- rhombohedral Mn3Ir9B4 in #160: r2SCAN meta-GGA magnetisation μ₀M with spins free to rotate 0.00 T, E_FM − E_min (minimum over collinear and non-collinear orders) 119 meV per magnetic atom